Simulation summary

- ZnCaSr2 in P4/mmm, #123: r2SCAN bulk modulus B 19 GPa
- Ti8AlBi2 in C2/m: r2SCAN (ρλ)_max (worst transport axis) 61.9 ×10⁻¹⁶ Ω m²
- Al2AgCuCo4 in Cmmm, #65, (001) plane strained biaxially by +4.5%: PET-OMat-S (machine-learned potential) lowest zone-center optical phonon frequency (negative if imaginary) -38.17 1/cm
- Cd3Hg2S4Se in R3m, #160: vdW-DF2 lowest zone-center optical phonon frequency (negative if imaginary) 17.09 1/cm
- C in Fd-3m, S on C's site next to S on C's site: r2SCAN transition level ε(2+/+) measured from the VBM 2.15 eV, transition level ε(+/0) measured from the VBM 2.58 eV, transition level ε(0/-) measured from the VBM 3.50 eV, transition level ε(-/2-) measured from the VBM 4.41 eV
- 1L SnS2 on a Tl(10-10) electrode: r2SCAN+rVV10 W_ad (unrelaxed) 0.544 J/m^2, out-of-plane spacing between the 2D layer and the electrode 2.67 Å, contact work function 3.69 eV, change in E_vac after adding the 2D layer 1.42 eV
- C16H14FeN6S4 in P-1, #2: r2SCAN+rVV10 bulk modulus divided by modulus of rigidity 2.63, longitudinal sound velocity v_L 4.13 km/s, shear sound velocity 2.07 km/s, average sound velocity 2.33 km/s, θ_D 304 K, minimum lattice thermal conductivity 0.89 W/(m·K)
- TiW2S6 in P-6m2, #187: rVV10 atomic volume 19 Å^3/atom